TiZr2Pt [Ama2, no. 40], in the TiNb2Pt lattice | HISS | calculated band-gap energy: 0.00 eV
lanthanum magnesium titanate [P2_1/c, no. 14], r2SCAN-optimized structure | HSE06 with spin-orbit coupling | calculated band-gap energy: 4.92 eV
gold(I) bromide [P4_2/ncm, no. 138] | DFT-HSE06 | calculated band-gap energy: 2.53 eV
Cu2NiS4 [Imma, no. 74] | DFT-HSE06 | calculated band-gap energy: 0.00 eV